When magnesium indium selenide [R3̄m] is calculated with HSE06, the electronic dielectric constant is 6.14, the index of refraction is 2.48, the birefringence is 0.026, the below-gap reflectance is 0.181 and the α_el is 28.6 Å³ per formula unit.